Simulation summary

| compound | space group | functional | result |
|---|---|---|---|
| VWN2 | P3m1 | PW91 | cell volume V (Z = 1) 45.80 Å³ |
| Bi3La4 | I-43d | GGA-PBEsol | unit cell volume 921.0 Å³; number of formula units Z 4; volume per atom 32.89 Å³ |
| Zn3CaSSe3 | P3m1 | optB88-vdW | volume of the conventional unit cell (8 atoms) 203.0 Å³ |
| InRhZr | Amm2 | PET-MAD-S 1.6 (machine-learned potential) | volume of the conventional unit cell 112.5 Å³; number of formula units Z 2 |
| SnGe5N8 | Pm | DFT-LDA | unit cell volume 175.4 Å³; number of formula units Z 1; volume per atom 12.53 Å³ |
| NiTeSe4 | C2/m | r2SCAN+rVV10 | unit cell volume (12 atoms) 272.4 Å³ |
| TiO2-II | Pbcn | rigid-ion Morse (force field) | cell volume V (12 atoms) 124.9 Å³ |
| silver tantalate | R-3c | SevenNet-l3i5 (machine-learned potential) | cell volume V (hexagonal axes, Z = 6) 375.0 Å³ |
| MgSr5 | P-6m2 | MS1 | unit cell volume 315.2 Å³; number of formula units Z 1 |
| GaInAsN | P3m1 | DFT-LDA | volume of the conventional unit cell 72.35 Å³; number of atoms in the cell 4 |
| Cu3Co3Se8 | R-3m | r²SCAN | volume of the conventional unit cell (hexagonal axes, 42 atoms) 757.7 Å³ |
| CuAg | R-3m | HSE | cell volume (hexagonal axes) 90.50 Å³; number of formula units Z 3 |
| Tl2CS3 | C2/c | GGA-PBEsol | unit-cell volume 565.8 Å³; number of atoms in the cell 24 |
| MnUBa2S6 | Fm-3m | r²SCAN | volume of the conventional unit cell 1000 Å³; number of formula units Z 4 |
| Sn4O9P2 | P-1 | r²SCAN | unit cell volume (Z = 2) 539.4 Å³ |
| NbTa2CN2 | P-6m2 | GGA-PBE | unit cell volume (Z = 1) 66.57 Å³ |
| Ga3Co2 | P-3m1 | r²SCAN | unit-cell volume 67.40 Å³; number of atoms in the cell 5; volume per atom 13.48 Å³ |
| Sn2Ni3Pd2 | R-3m | r2SCAN+rVV10 | unit-cell volume (hexagonal axes, Z = 3) 302.5 Å³ |
| Zn2CdO3 | Cm | GGA-PBEsol | unit cell volume 316.3 Å³; number of formula units Z 4 |
| AgNaF2 | P63/mmc | PBEsol+D3(BJ) | cell volume (8 atoms) 101.6 Å³; volume per atom 12.70 Å³ |
| C8H2Cl4O4 | C2/m | HSE06+D3 | volume of the unit cell 549.5 Å³; number of atoms in the cell 36; volume per atom 15.26 Å³ |
| WTaTi | Imma | PET-OMAD-S (machine-learned potential) | conventional cell volume (12 atoms) 199.7 Å³ |
| InCsCl4 | R-3m | GGA-PBEsol | volume of the conventional unit cell (hexagonal axes) 531.7 Å³; number of formula units Z 3 |
| TiHfN2H2 | P4mm | r²SCAN | volume of the conventional unit cell 62.60 Å³; number of atoms in the cell 6; volume per atom 10.43 Å³ |